Simulation summary

| formula | symmetry | theory | result |
|---|---|---|---|
| Al2AgLaSi | I4mm | r²SCAN | unscreened plasma energy of free electrons 3.29 eV; least unscreened plasma energy over polarisations 2.29 eV; lowest plasmon 13.75 eV; sunlight absorbed by an opaque piece 41 %; daylight through a 10 nm film 22 %; width of hyperbolic range 0.00 eV |
| Cu2PdTi | Pmmn | r²SCAN | field gradient Vzz (Ti) -1.90 ×10²¹ V/m²; field gradient's asymmetry (Ti) 0.05; quadrupole coupling size (Ti) 11.3 MHz; highest NQR line (Ti) 2.43 MHz; field gradient Vzz (Pd) 9.72 ×10²¹ V/m²; field gradient's asymmetry (Pd) 0.80 |
| Zr5Pt3 | P-4m2 | PET-MAD-S 1.6 (machine-learned potential) | shear modulus (Hill average) 34.07 GPa; Young's modulus (Hill average) 94.00 GPa; elastic constant C11 185.0 GPa; elastic constant C12 91.98 GPa; elastic constant C13 96.45 GPa; elastic constant C33 241.6 GPa |
| CoPd5Te | P4/mmm | r²SCAN | field gradient Vzz (Co) -1.26 ×10²¹ V/m²; field gradient's asymmetry (Co) 0.00; quadrupole coupling size (Co) 12.8 MHz; highest NQR line (Co) 2.75 MHz |